Computed values

PET-OMat-S (machine-learned potential) predicts that intermetallic Ni$_3$AgMg$_4$ in Cmmm, #65 has a unit cell volume of 241.4 Å³ and a number of formula units Z of 2. DFT (LDA) predicts that TlInPd2F6 in Fm-3m has a unit cell volume (Z = 4) of 583.8 Å³.